First-principles data

Co3PdPt2 (Amm2) / HISS (remark: another spin order may be lower) / total magnetic moment per formula unit: 7.64 μB